At the GGA-PBEsol level, Pb₂Rh (space group I4/mcm) shows a cell volume V of 259.5 Å³ and a number of atoms in the cell of 12.
At the GGA-PBE level, NaBF4 (space group I41/amd) shows a cell volume V of 299.3 Å³, a number of formula units Z of 4 and a volume per atom of 12.47 Å³.